the zirconium chloride ZrCl in #164 was studied in r2SCAN+rVV10, where its share of sunlight that a flat surface absorbs equals 59 %, its plasmonic quality −ε1/ε2 at 633 nm equals 0.00, its reflectance at 633 nm equals 44 %, its transmittance of daylight through a film 10 nm thick equals 34 %, its contrast of the reflectance between polarisations at 633 nm equals 12 points and its mean ε2 of the transitions between bands from 800 to 2500 nm equals 11.0.

LiSiB in #216 was studied in DFT-r2SCAN, where its bulk modulus equals 121 GPa.